With HSE06, we obtain for Ru4CoAu4 [I4/mmm] (-2.4% biaxial strain in the (100) plane) a net spin moment of 0.83 Bohr magnetons per atom.
Calculations on Ag6SnSb [Pmm2] with r2SCAN yield a N(EF) including spin-orbit coupling of 0.22 per eV per atom.